1. ZnCN2 in I-42d: PBEsol cell volume V 417.3 Å³, number of atoms in the cell 32
2. monoclinic SrTeV2O8 in C2/m: optB88-vdW cell volume V 377.3 Å³, number of formula units Z 2
3. tetragonal Sc4Ag2GaAl in P4/mmm: r2SCAN cell volume V 157.4 Å³, number of atoms in the cell 8
4. orthorhombic KLaHf2O6 in Amm2: AM05 cell volume V (Z = 2) 275.5 Å³, volume per atom 13.77 Å³
5. tetragonal ThSbSe in P4/nmm: SevenNet-0 (machine-learned potential) cell volume V (Z = 2) 161.7 Å³
6. orthorhombic Ca2MgPd2 in Immm: SevenNet-0 (machine-learned potential) cell volume V 230.5 Å³, number of formula units Z 2
7. tetragonal Ca3RuInP4 in P-4m2: r2SCAN cell volume V 400.7 Å³, number of atoms in the cell 18
8. HfTiO4 in P2/c: r²SCAN+U cell volume V (12 atoms) 133.3 Å³